Simulation summary

According to DFT-r2SCAN, Bi2 Ca3 O14 V3 (P$\bar{1}$) has a volume of the unit cell of 598.8 Å³ and a number of atoms in the cell of 44.

According to DFT (LDA), Ag1 F2 H1 (R$\bar{3}$m) has a unit cell volume (hexagonal axes, 12 atoms) of 159.1 Å³.

At the DFT-HSE06 level, Sr2CaGeTe4 (P2/m) shows a volume of the unit cell of 268.6 Å³ and a number of formula units Z of 1.

At the DFT-r2SCAN level, Ni1 Rh1 V2 (P4/mmm) shows a cell volume of 49.96 Å³ and a number of formula units Z of 1.

According to DFT-r2SCAN, B1 Cr1 W1 (Pnma) has a conventional cell volume (12 atoms) of 128.1 Å³ and a volume per atom of 10.67 Å³.

According to r2SCAN+rVV10, Au1 Bi1 In1 (P6$_{3}$mc) has a volume of the unit cell (Z = 2) of 157.2 Å³.

At the MACE-MPA-0 (machine-learned potential) level, Co6 Mo1 Ti1 (P$\bar{6}$m2) shows a cell volume V (8 atoms) of 93.15 Å³ and a volume per atom of 11.64 Å³.

At the DFT-r2SCAN level, CaTa2O6 (P2/c) shows a cell volume V of 234.0 Å³, a number of formula units Z of 2 and a volume per atom of 13.00 Å³.

According to DFT (LDA), Heusler Ni$_{2}$MgSb has a cell volume V (16 atoms) of 220.2 Å³ and a volume per atom of 13.76 Å³.

According to SevenNet-0 (machine-learned potential), Ge1 Si1 Sn1 (Cm) has a unit cell volume of 313.9 Å³, a number of atoms in the cell of 12 and a volume per atom of 26.16 Å³.

At the DFT-r2SCAN level, K2 Mg1 P1 (P4/nmm) shows a cell volume of 292.6 Å³, a number of atoms in the cell of 8 and a volume per atom of 36.58 Å³.

According to r2SCAN+rVV10, Be3 F10 K2 Li2 (P2/c) has a unit cell volume (68 atoms) of 848.0 Å³.

At the PBE+U level, Li1 Na3 O6 V2 (C2/c) shows a unit cell volume of 519.8 Å³ and a number of formula units Z of 4.

At the DFT-PBEsol level, Br6 K2 Li1 Sc1 (I4/m) shows a volume of the conventional unit cell of 572.8 Å³ and a number of atoms in the cell of 20.

According to DFT-r2SCAN, Pb4 S3 Se1 (R3m) (remark: doubtful: the cells may differ in a second way, such as a distortion that only some of them made, so their differences needn't come from the stated change) has a volume of the unit cell (hexagonal axes) of 713.5 Å³, a number of atoms in the cell of 24 and a volume per atom of 29.73 Å³.

According to DFT-HSE06, As1 La1 Ni2 Sb1 (Cmcm) has a unit-cell volume (20 atoms) of 371.6 Å³.